Computed values

DFT-PBE gives LiMg2In in Pmmn a net moment of 0.00 μB/formula unit.